Calculated properties

| crystal | symmetry | functional | interband imaginary permittivity ε″ at 0.5 eV | interband imaginary permittivity ε″ at 0.75 eV | interband imaginary permittivity ε″ at 1 eV | interband imaginary permittivity ε″ at 1.25 eV | interband imaginary permittivity ε″ at 1.5 eV | interband imaginary permittivity ε″ at 2 eV |
|---|---|---|---|---|---|---|---|---|
| ordered SrAg2In1.5Al0.5 | P-4m2 | r²SCAN | 60 | 38 | 24 | 18 | 21 | 9.1 |